crystal & symmetry & case & theory & remark & result \\
\hline
In$_{3}$HfN$_{4}$ & Pm$\bar{3}$m & - & HSE06 & - & lowest optical phonon at the zone centre (negative if imaginary) 105.4 cm⁻¹ \\
Sr$_{2}$PBr & R$\bar{3}$m & - & strained cells' levels (r2SCAN, without spin-orbit coupling) & - & holes' deformation potential 1.7 eV \\
Ga$_{3}$InAs$_{2}$Sb$_{2}$ & Amm2 & P = 8 GPa & HSE06 & - & calculated smallest direct gap 0.555 eV \\
Ti3O3N2 & Cm & S on N's site, site 2a at 0.82 0 0.06 & DD-RSH-CAM & further charges may be stable & transition level above valence band (+1/0) 3.22 eV \\
Y5RhTe4 & I4/mmm & - & r2SCAN+rVV10 & - & unscreened plasma energy of free electrons 3.19 eV; least unscreened plasma energy over polarisations 0.91 eV; lowest plasmon 15.12 eV; sunlight absorbed by an opaque piece 60 %; daylight through a 10 nm film 59 %; width of hyperbolic range 0.29 eV \\
KZnTiSe3 & P21/m & - & r2SCAN+rVV10 & - & nearest neighbours (Zn–Se) 2.39 Å; nearest neighbours (Ti–Se) 2.51 Å; nearest neighbours (K–Se) 3.26 Å \\
LaWBO6 & P21 & - & HSE06 & - & calculated least direct gap 5.79 eV; calculated band gap with spin-orbit coupling 5.43 eV \\
Ba3SrN2F2 & Cm & - & r²SCAN & - & elastic constant (C44) 29.8 GPa; elastic constant (C55) 16.3 GPa; elastic constant (C66) 23.6 GPa; elastic constant (C15) 1.4 GPa; elastic constant (C25) -1.5 GPa; elastic constant (C35) -6.8 GPa \\
FeMn$_{4}$SiB$_{2}$ & I4/mcm & - & r²SCAN & - & magnetisation μ0M in r2SCAN 1.60 T \\
orthorhombic palladium diselenide & - & - & r2SCAN+rVV10 & - & reflectance (450 nm) 40 %; reflectance (550 nm) 40 %; reflectance (633 nm) 47 %; reflectance (650 nm) 48 % \\
Cu3ScSe3 & R-3 & - & r²SCAN & - & gap slope with pressure -11.0 meV/GPa; calculated gap slope with log volume 0.78 eV; calculated least direct gap slope with log volume -0.20 eV; hydrostatic bulk modulus 70.8 GPa \\
Ga$_{2}$MgBa & P2$_{1}$/m & - & r²SCAN & - & absorption of a small sphere in water (400 to 700 nm) 13 μm²/μm³; absorption of a small sphere in water (700 to 1350 nm) 4.5 μm²/μm³ \\
GaP$_{0.25}$As$_{0.75}$/GaP$_{0.125}$As$_{0.875}$ interface, (001) orientation, at the in-plane lattice constant of GaAs & - & - & HSE06 + SOC & - & electron barrier from the first layer into the second -0.068 eV; hole barrier from the first layer into the second -0.037 eV; calculated first layer's gap 1.506 eV; calculated second layer's gap 1.401 eV \\
bismuth silicon oxide & I$\bar{4}$ & - & HSE06 & - & energy of formation -1.26 eV/atom \\
BaBiO$_{3}$(001) covered by hexagonal MoTe$_{2}$(0001) & - & - & r2SCAN+rVV10 & - & work of separation 0.287 J/m²; shortest distance across 3.50 Å; interface dipole 0.578 eV \\
silver aluminum oxide & Pna2$_{1}$ & - & r2SCAN+D4 & - & mean electronic relative permittivity 3.855; long-wavelength refractive index (mean over directions) 1.963 \\
copper antimony ditelluride & Pnma & at 300 kelvin & r2SCAN+rVV10 & - & frequency below which heat is carried (50%) 27 cm-1; frequency below which heat is carried (90%) 61 cm-1 \\
Mg5ZnGa4 & P4/mmm & neutral Zn-on-Ga antisite (site 2 of 2), 40-atom cell, from the pure elements & PBEsol & - & defect formation energy 0.14 eV \\
lanthanum trifluoride & P6$_{3}$/mmc & (10$\bar{1}$0) slab, outermost layer half a layer of F, subsurface LaF$_{2}$ & r²SCAN & - & surface energy 0.62 J/m2 \\
Tl2In3At5 & C2/m & - & r2SCAN+rVV10 & - & nearest neighbours (In–At) 3.48 Å; nearest neighbours (Tl–At) 3.52 Å \\
inverse spinel NFO & Imma & - & optB88-vdW & in the model cell's axes, which needn't be the real crystal's & elastic constant C11 263 GPa; elastic constant C12 122 GPa; elastic constant C13 136 GPa; elastic constant C33 248 GPa; elastic constant C44 65.8 GPa; elastic constant C66 51.9 GPa \\
Al$_{2}$BaTe$_{4}$ & P4/nbm & holes in the valence band & r2SCAN + SOC & - & Seebeck coefficient at 600 K (doping 1e+18 per cm³) 635 μV/K; Seebeck coefficient at 600 K (doping 1e+19 per cm³) 437 μV/K; Seebeck coefficient at 600 K (doping 1e+20 per cm³) 246 μV/K; Seebeck coefficient at 600 K (doping 1e+21 per cm³) 77 μV/K \\
Y$_{2}$BaS$_{4}$ & Pnma & - & r2SCAN+rVV10 & - & gap slope with pressure -38.4 meV/GPa; calculated gap slope with log volume 2.50 eV; calculated least direct gap slope with log volume 2.50 eV; hydrostatic bulk modulus 65.1 GPa \\
Au$_{9}$CrSc$_{2}$ & P4/mmm & - & PET-OMat-S (machine-learned potential) & - & energy of formation -0.32 eV/atom \\